Calculated properties

At the TPSS level, LaBiRuAlO₆ in R3 shows a magnetic moment per atom of 0.10 μB/atom.
According to PET-OMAD-S (machine-learned potential), KAg2Cu3P2 in R-3m has an E_form of -0.09 eV atom⁻¹.
According to r2SCAN, Cu3PS4 in I-42m has a position of the strongest infrared absorption band of 447 1/cm, an infrared intensity IIR of the strongest IR-active phonon of 1145 km/mol, a combined IR intensity of all vibrational modes of 1921 km/mol and a maximum polar-mode LO frequency ωLO of 489 1/cm.
At the r²SCAN+U level, K₂Mn(SO₄)₂·2H₂O in P1̄ shows a highest phonon frequency ω_max of 3634 1/cm, a maximum ωLO(Γ) of 3634 1/cm, an average phonon frequency of 701 1/cm, a Debye characteristic temperature from the first moment of the phonon spectrum of 1345 K, a width of the widest forbidden frequency range between phonon bands of 1690 1/cm and a zero-point energy correction of 130.4 meV atom⁻¹.
According to r2SCAN, Cd₂Ga₂O₅ in R3m has an E_form of -1.55 eV atom⁻¹.
At the r²SCAN-L level, Cᵢ⁰ in HfRh₆Sb in P4/mmm (relative to the pure elements, supercell of 32 atoms) (remark: doubtful: it includes the strain energy of another functional's geometry) shows an energy of formation of 0.26 eV.
At the r2SCAN level, wurtzite InN in P63mc shows a lattice parameter along the a axis of 3.548 Å, a c lattice constant of 5.721 Å, a calculated density of 6.861 g cm⁻³, a ⟨dNN⟩ of 2.161 Å and an average distance from N to its 4 nearest neighbors of 2.164 Å. Experiment gives it a = 3.533, c = 5.693 Å (hexagonal) and a density of 6.89 g/cm³ (298 K, Archimedean displacement).
According to r2SCAN, NaSi₂O₄(OH)·H₂O in Fdd2 has a static dielectric constant κ of 5.0.
According to PBEsol, Ga4P2AsSb in P3m1 has a wavenumber of the lowest-lying optical phonon at the Brillouin zone centre (negative if imaginary) of 40.00 1/cm, a mean phonon thermal conductivity κph at a temperature of 300 K of 19.93 W m-1 K-1, a κL (⊥ c, 300 K) of 23.17 W m-1 K-1 and a direction-averaged lattice contribution to the thermal conductivity at room temperature with every element isotopically pure of 20.38 W m-1 K-1.
According to HSE06, the O 1s core level of ZrTiO4 in P2/c has a BE relative to the VBM of 526.28 eV.
According to r2SCAN, GdMgAu in P6̄2m has a largest local spin moment inside an integration sphere of 7.24 μ_B.
According to r²SCAN+rVV10 with HSE06 band edges, BaS(100) with a CaZnF₄(001) overlayer has a valence band offset of CaZnF₄ with respect to BaS of -5.07 eV and a conduction band offset of CaZnF₄ with respect to BaS of -0.32 eV.
According to r2SCAN, the (110) surface of Bi₂Ti₄O₁₁ in C2/m (outermost layer Bi, subsurface O, from the bulk band edges) has an E_vac − E_CBM of 3.76 eV.
According to r2SCAN, Ir₅In₃ in Cmmm has a mean Bader basin volume V_Bader of Ir of 17.9 Å3 and a mean Bader basin volume V_Bader of In of 13.1 Å3.
At the G0W0 from r²SCAN level, K₂Ca₃Si₃O₁₀ in P1̄ shows a calculated smallest vertical QP gap minus fundamental QP gap (G₀W₀ without e–h interaction) of 0.16 eV.
According to r2SCAN, MgCd2O3 in Cc (remark: signs depend on the cell's orientation) has an optical-phonon contribution to the Pockels tensor element r33 of -0.65 pm/V, an optical-phonon contribution to the Pockels tensor element r62 of 0.12 pm/V, an optical-phonon contribution to the Pockels tensor element r21 of 0.00 pm/V, an optical-phonon contribution to the Pockels tensor element r11 of -0.30 pm/V, an optical-phonon contribution to the Pockels tensor element r51 of 0.01 pm/V and an optical-phonon contribution to the Pockels tensor element r13 of 0.03 pm/V.